NbO(SeO3)F (P1)
functional: r²SCAN+rVV10
volume of the unit cell: 100.2 Å³
number of atoms in the cell: 7
volume per atom: 14.31 Å³

Tl<sub>2</sub>CaBr<sub>4</sub> (No. 12)
functional: r2SCAN meta-GGA
volume of the unit cell (14 atoms): 485.5 Å³

IrMoB (No. 62)
functional: r2SCAN meta-GGA
volume of the unit cell: 143.0 Å³
number of formula units Z: 4

ordered Sn<sub>0.5</sub>Ge<sub>0.5</sub> (No. 187)
functional: MS1
volume of the unit cell (8 atoms): 233.2 Å³

PbCdH4 (P4/mmm)
functional: DFT (PBEsol)
volume of the unit cell: 73.57 Å³
number of atoms in the cell: 6

PbSn<sub>3</sub>MgSe<sub>5</sub> (No. 8)
functional: PET-MAD-S 1.6 (machine-learned potential)
volume of the unit cell (20 atoms): 535.6 Å³
volume per atom: 26.78 Å³

H-type La<sub>2</sub>Si<sub>2</sub>O<sub>7</sub> (No. 2)
functional: PET-MAD-S 1.6 (machine-learned potential)
volume of the unit cell: 578.8 Å³
number of atoms in the cell: 44
volume per atom: 13.15 Å³

Ba3NBi (Pm-3m)
functional: revTPSS
volume of the unit cell: 172.8 Å³
number of atoms in the cell: 5
volume per atom: 34.56 Å³

AgCaSeI (No. 166)
functional: rVV10
volume of the unit cell (hexagonal axes, 24 atoms): 713.8 Å³
volume per atom: 29.74 Å³

Ga2AlN3 (Imm2)
functional: DFT-LDA
volume of the unit cell (Z = 2): 130.0 Å³
volume per atom: 10.84 Å³

Cd4S2SeTe (P3m1)
functional: r2SCAN meta-GGA
volume of the unit cell: 457.7 Å³
number of atoms in the cell: 16

BiScPbSrO<sub>6</sub> (No. 146)
functional: DFT (PBEsol)
volume of the unit cell (hexagonal axes, Z = 3): 418.8 Å³
volume per atom: 13.96 Å³

high quartz (SiO<sub>2</sub>)
functional: DFT (PBEsol)
volume of the unit cell (9 atoms): 123.7 Å³
volume per atom: 13.74 Å³

Mn<sub>4</sub>DyP<sub>2</sub> (No. 136)
functional: DFT (PBE)
volume of the unit cell: 181.4 Å³
number of formula units Z: 2

Al<sub>3</sub>P<sub>2</sub>As (No. 44)
functional: DFT (PBEsol)
volume of the unit cell: 254.5 Å³
number of formula units Z: 2
volume per atom: 21.21 Å³

PtNb<sub>4</sub>Ta (No. 11)
functional: r2SCAN meta-GGA
volume of the unit cell (12 atoms): 208.2 Å³

Ag<sub>3</sub>BrCl<sub>2</sub> (No. 9)
functional: r²SCAN+rVV10
volume of the unit cell (24 atoms): 549.8 Å³

B1 PbS
functional: DFT (PBE)
volume of the unit cell (8 atoms): 215.4 Å³
volume per atom: 26.92 Å³

Cd4SSe2Te (Pmm2)
functional: r2SCAN meta-GGA
volume of the unit cell: 235.4 Å³
number of atoms in the cell: 8

La4Sc4Ge4CN (Cmmm)
functional: r2SCAN meta-GGA
volume of the unit cell: 633.8 Å³
number of atoms in the cell: 28
volume per atom: 22.64 Å³

IrAlO<sub>4</sub> (No. 65)
functional: r2SCAN meta-GGA
volume of the unit cell: 118.2 Å³
number of formula units Z: 2

UCu2Si2 (I4/mmm)
functional: r2SCAN meta-GGA
volume of the unit cell: 158.6 Å³
number of atoms in the cell: 10
volume per atom: 15.86 Å³

SnCa<sub>2</sub>Sb<sub>4</sub> (No. 115)
functional: r²SCAN+rVV10
volume of the unit cell: 209.0 Å³
number of formula units Z: 1

TiZrSr<sub>2</sub>O<sub>6</sub> (No. 25)
functional: rigid-ion Morse (force field)
remark: doubtful
volume of the unit cell (10 atoms): 133.1 Å³
volume per atom: 13.31 Å³